Simulation summary

r2SCAN gives Gd12Al17Si3O45N3 (space group P1) a volume of 11.1 Å³/atom.
r²SCAN+rVV10 predicts that TlSn5Br12 (space group C2/m, no. 12) has a volume of 34.0 Å³/atom.